{"formula": "ordered Ta0.5Nb0.5Mn", "sg": "P4/mmm", "case": "(100) slab, top layer a half-occupied layer of Mn, then TaNb", "xc": "r²SCAN", "shift of the outer Mn atoms toward the vacuum, relative to the slab midplane [Å]": -0.27}
{"formula": "hcp yttrium", "case": "(0001) slab, top layer Y, then Y", "xc": "r²SCAN", "shift of the outer Y atoms toward the vacuum, relative to the slab midplane [Å]": -0.06}
{"formula": "Hg2Mg", "sg": "I4/mmm", "case": "(001) slab, top layer Hg, then Mg", "xc": "r²SCAN", "shift of the outer Hg atoms toward the vacuum, relative to the slab midplane [Å]": 0.33}
{"formula": "CoSrF5", "sg": "C2/c", "case": "(11-2) slab, top layer F, then F, F and Sr", "xc": "r2SCAN+U", "shift of the outer F atoms toward the vacuum, relative to the slab midplane [Å]": -0.10}
{"formula": "Sc7Te", "sg": "Cmcm", "case": "(010) slab, top layer 2 Sc, then Sc", "xc": "r²SCAN", "shift of the outer Sc atoms toward the vacuum, relative to the slab midplane [Å]": -0.04}
{"formula": "YNiIn2", "sg": "Cmcm", "case": "(001) surface, ending in In over YNi", "xc": "r²SCAN", "shift of the outer In atoms toward the vacuum, relative to the slab midplane [Å]": -0.04}
{"formula": "Ba3P6O6N8", "sg": "P-3", "case": "(10-10) slab, top layer P, then O", "xc": "r²SCAN", "shift of the outer P atoms toward the vacuum, relative to the slab midplane [Å]": -0.36}
{"formula": "Ru2CeSi2", "sg": "I4/mmm", "case": "(101) slab, top layer Si, then Ru", "xc": "r²SCAN", "shift of the outer Si atoms toward the vacuum, relative to the slab midplane [Å]": -0.05}